First-principles data

r2SCAN run on BaMg10Al2 in Fmmm finished: optical dielectric constant (real part, 633 nm) = -24, imaginary part of the dielectric constant at a wavelength of 633 nm = 21
r2SCAN run on Sc3PtGa2Al3 in P-62m finished: optical dielectric constant (real part, 633 nm) = 7.2, imaginary part of the dielectric constant at a wavelength of 633 nm = 26
r2SCAN run on Mo2Rh5Pt in Amm2 finished: optical dielectric constant (real part, 633 nm) = 6.7, imaginary part of the dielectric constant at a wavelength of 633 nm = 54
r2SCAN run on Pd8Sb2Te in C2/m finished: optical dielectric constant (real part, 633 nm) = -3.5, imaginary part of the dielectric constant at a wavelength of 633 nm = 14
r2SCAN run on W2CoRh in I4/mmm finished: optical dielectric constant (real part, 633 nm) = -2.8, imaginary part of the dielectric constant at a wavelength of 633 nm = 38
r2SCAN run on La2Pt3Al4Si in P-4m2 finished: optical dielectric constant (real part, 633 nm) = -2.7, imaginary part of the dielectric constant at a wavelength of 633 nm = 17
r2SCAN run on Sc4CSb2 in I4/mmm finished: optical dielectric constant (real part, 633 nm) = 6.5, imaginary part of the dielectric constant at a wavelength of 633 nm = 8.3
r2SCAN run on Rh6Zn5Si in Immm finished: optical dielectric constant (real part, 633 nm) = 0.48, imaginary part of the dielectric constant at a wavelength of 633 nm = 15
r2SCAN run on Ti3Ru2 in P4/mmm finished: optical dielectric constant (real part, 633 nm) = 18, imaginary part of the dielectric constant at a wavelength of 633 nm = 34
r2SCAN run on Sr5Rh14B10 in Fmmm finished: optical dielectric constant (real part, 633 nm) = 2.0, imaginary part of the dielectric constant at a wavelength of 633 nm = 17
r2SCAN run on Nb12PtGa3 in Pmmm finished: optical dielectric constant (real part, 633 nm) = -6.3, imaginary part of the dielectric constant at a wavelength of 633 nm = 33
r2SCAN run on TiAu4 in Immm finished: optical dielectric constant (real part, 633 nm) = 6.0, imaginary part of the dielectric constant at a wavelength of 633 nm = 24
r2SCAN run on Y4Pt2Zn5 in P2/m finished: optical dielectric constant (real part, 633 nm) = -8.2, imaginary part of the dielectric constant at a wavelength of 633 nm = 13
r2SCAN run on UIr2Si2 in I4/mmm finished: optical dielectric constant (real part, 633 nm) = 6.9, imaginary part of the dielectric constant at a wavelength of 633 nm = 21
r2SCAN run on BaRhPt in Imma finished: optical dielectric constant (real part, 633 nm) = -5.2, imaginary part of the dielectric constant at a wavelength of 633 nm = 21
r2SCAN run on Zr2Pd2Sn in P4/mbm finished: optical dielectric constant (real part, 633 nm) = 5.1, imaginary part of the dielectric constant at a wavelength of 633 nm = 26
r2SCAN run on La2AuZn4Si3 in P-4m2 finished: optical dielectric constant (real part, 633 nm) = 5.0, imaginary part of the dielectric constant at a wavelength of 633 nm = 25
r2SCAN run on SrP5 in Pnma finished: optical dielectric constant (real part, 633 nm) = 10, imaginary part of the dielectric constant at a wavelength of 633 nm = 11
r2SCAN run on LaY2Ga in P4/mmm finished: optical dielectric constant (real part, 633 nm) = -1.1, imaginary part of the dielectric constant at a wavelength of 633 nm = 19
r2SCAN+rVV10 run on La4NiBi2 in I4/mmm finished: optical dielectric constant (real part, 633 nm) = 8.4, imaginary part of the dielectric constant at a wavelength of 633 nm = 13
r2SCAN run on Ca2Pt4CuSi3 in P-4m2 finished: optical dielectric constant (real part, 633 nm) = -7.0, imaginary part of the dielectric constant at a wavelength of 633 nm = 13
r2SCAN run on VMnAlC in P-3m1 finished: optical dielectric constant (real part, 633 nm) = 8.9, imaginary part of the dielectric constant at a wavelength of 633 nm = 20
r2SCAN run on TiVAl6 in P4/mmm finished: optical dielectric constant (real part, 633 nm) = 18, imaginary part of the dielectric constant at a wavelength of 633 nm = 23
r2SCAN run on Y2ZnSi2 in C2/m finished: optical dielectric constant (real part, 633 nm) = 7.1, imaginary part of the dielectric constant at a wavelength of 633 nm = 16